r2SCAN run on orthorhombic Zr3TiIn (#63) finished: elastic constant (C44) = 35.4 GPa, elastic constant (C55) = 75.6 GPa, elastic constant (C66) = 60.9 GPa